First-principles data

ZrRu2Si2 (space group I4/mmm), neutral Si vacancy, 25-atom cell / HSE06 / density of states within about 0.4 eV of the Fermi level 0.357 states/eV per atom
monoclinic Cu1 Mg15 Si8 (space group Cm, no. 8) / mBEEF / density of states within about 0.4 eV of the Fermi level 0.214 states/eV per atom
orthorhombic Al1 Lu1 Si1 (space group Cmcm, no. 63), point defect v_Si^{0}, 36-atom cell / r2SCAN / density of states within about 0.4 eV of the Fermi level 0.290 states/eV per atom
monoclinic Mg1 Ni2 O4 (space group C2/m, no. 12) / r2SCAN / density of states within about 0.4 eV of the Fermi level 0.203 states/eV per atom / spin polarisation near the Fermi level 99.95 % / largest spin moment on one atom 0.914 μB
cubic Pu1 Tl3 (space group Pm-3m, no. 221) / PBEsol+SOC / density of states within about 0.4 eV of the Fermi level 1.499 states/eV per atom / largest spin moment on one atom 5.051 μB / largest orbital moment on one atom, in size 2.511 μB
triclinic Bi2 Cu1 Fe3 Sb2 Te4 (space group P1, no. 1), 2 + 2 superlattice / HSE06 (remark: not the ground state) / density of states within about 0.4 eV of the Fermi level 0.111 states/eV per atom / spin polarisation near the Fermi level -43.50 % / largest spin moment on one atom 2.971 μB
tetragonal Al5 Co1 (space group I4/mcm, no. 140) / r2SCAN / density of states within about 0.4 eV of the Fermi level 0.288 states/eV per atom
orthorhombic Ba2 Co1 O3 (space group Immm, no. 71) / LDA / density of states within about 0.4 eV of the Fermi level 0.625 states/eV per atom / spin polarisation near the Fermi level -81.85 % / largest spin moment on one atom 1.314 μB
hexagonal Cu4 In1 Mn1 (space group P63mc, no. 186), point defect Mn_In^{0}, 36-atom cell / SOGGA / density of states within about 0.4 eV of the Fermi level 0.460 states/eV per atom / spin polarisation near the Fermi level -20.42 % / net spin moment of the cell 28.95 μB / largest spin moment on one atom 3.875 μB
monoclinic C1 Ge2 Si1 (space group Pm, no. 6), point defect In_Si (next to 3 C), 1 in 6 / GFN1-xTB (tight binding) / density of states within about 0.4 eV of the Fermi level 0.182 states/eV per atom
triclinic In1 Pd2 (space group P-1, no. 2) / HSE06 / density of states within about 0.4 eV of the Fermi level 0.250 states/eV per atom
Hf3Ti4N7 (space group I4mm), Zr substituting for Ti (site 4 of 4), 25% Zr / TASK / density of states within about 0.4 eV of the Fermi level 0.343 states/eV per atom